* Ca2P2Se6 [P2_1/c], face: (1 0 0): a search for surface states (r²SCAN+rVV10) calculated gap at the face 2.43 eV